Simulation summary

Q: What does r2SCAN meta-GGA give for orthorhombic La2ScIn2 intermetallic (space group Immm)?
A: The volume of the conventional unit cell is 315.7 Å³ and the number of atoms in the cell is 10.

Q: What does GGA-PBEsol give for rhombohedral CdInPS (space group R3m)?
A: The unit cell volume (hexagonal axes) is 299.7 Å³, the number of atoms in the cell is 12 and the volume per atom is 24.98 Å³.

Task: estimate the PET-OMat-S (machine-learned potential) result for orthorhombic Ag2CdGeS2Te2 (space group Fmm2).
Answer: unit cell volume (Z = 4) 900.6 Å³

Q: What does r2SCAN meta-GGA give for rhombohedral barium hafnium tin oxide (Ba2HfSnO6) (space group R-3m)?
A: The unit-cell volume (hexagonal axes, Z = 6) is 859.8 Å³.

Task: estimate the PET-MAD-S 1.6 (machine-learned potential) result for monoclinic Br3I2NaTl4 (space group C2/m).
Answer: conventional cell volume 759.8 Å³ and number of atoms in the cell 20

Q: What does HSE06 hybrid DFT give for Mg2Cd5Te7 (space group R3m)?
A: The cell volume V (hexagonal axes, 42 atoms) is 1465 Å³ and the volume per atom is 34.88 Å³.

Q: What does GGA-PBEsol give for orthorhombic HfZrZnGa intermetallic (space group F222)?
A: The cell volume V (Z = 4) is 283.0 Å³.

Q: What does MACE-MPA-0 (machine-learned potential) give for GdAl2 (space group Fd-3m)?
A: The volume of the conventional unit cell is 495.2 Å³, the number of atoms in the cell is 24 and the volume per atom is 20.63 Å³.